Calculated properties

| formula | space group | method | magnetic moment [μB/atom] |
|---|---|---|---|
| AuCuF₇ | Imma | PBE | 0.0 |
| CdPo | P4₂/mnm | r2SCAN | 0.0 |
| Sn₂Ru₃Mg₁₂Ba₂ | R-3m | r2SCAN | 0.2 |
| MnZrGeH | P4/nmm | r2SCAN | 0.6 |
| SnUMnO₆ | P312 | r²SCAN+U | 0.6 |
| Mn3Pd | Pm-3m | PBE | 0.7 |
| PuAl4 | Imma | r2SCAN | 0.0 |
| FeTlCl₄ | Ama2 | PBE | 0.0 |